Calculated properties

compound, space group, theory, interband ε2 (0.5 eV), interband ε2 (0.75 eV), interband ε2 (1 eV), interband ε2 (1.25 eV), interband ε2 (1.5 eV), interband ε2 (2 eV)
Mg₂Pd₅As₂, P4/mmm, DFT-r2SCAN, 48, 40, 40, 37, 37, 17
DyRh₂Ge₂, I4/mmm, DFT-r2SCAN, 48, 38, 31, 23, 20, 16
Sr₃Pd₃Cu₂, Cmcm, DFT-r2SCAN, 53, 34, 19, 18, 15, 12
Ca₂CuAl₂, Immm, DFT-r2SCAN, 38, 25, 31, 40, 23, 10